Simulation summary

* Ga3Zn13 in Amm2, #38: DFT (r2SCAN) (remark: elastically unstable) density 6.39 g/cm³